Calculated properties

PET-MAD-S 1.6+D3(BJ) (machine-learned potential) gives Sn₂SSe₃ (Pc, monoclinic) a unit cell volume of 303.6 Å³, a number of atoms in the cell of 12 and a volume per atom of 25.30 Å³.

GGA-PBE gives CaIrO3 (I4/mcm) a unit cell volume of 240.8 Å³ and a number of atoms in the cell of 20.